{"compound": "Sr3Sc2Bi4", "space_group": "No. 12", "method": "r2SCAN and r2SCAN+rVV10", "highest polar longitudinal frequency [cm-1]": 243}